Formula  Symmetry  Case  Method  Remark  Net magnetic moment [μB per atom]
Zn3Al2Se6  C2  -  r²SCAN+rVV10  -  0.0
RhPt9Sn2  P4/mmm  -  r²SCAN  -  0.3
B2 MnPd  Pm-3m  (001) plane strained biaxially by +1.2%  rev-vdW-DF2  not the ground state  2.2
Rb3TlNd4Te8  R-3m  -  r²SCAN+rVV10  4f moments left out  0.0
Sc4In3Sn  Pmma  -  r²SCAN  -  0.3
NbW2Fe9  R-3m  -  r²SCAN  -  1.7
V6Cr5Ni  Immm  -  r²SCAN  -  0.1
Ag2HfF7  C2/c  -  r²SCAN  -  0.1
(311) L12 Ni3Fe surface  -  4.2 Å thick layer  PBEsol+SOC  -  1.2
Y(BH4)3  Fm-3c  -  r²SCANh  -  0.0
La3Zn2In4  C2/m  -  r²SCAN  -  0.1
Rb4NpPu3O12  I4/mmm  -  r²SCAN+U  -  0.0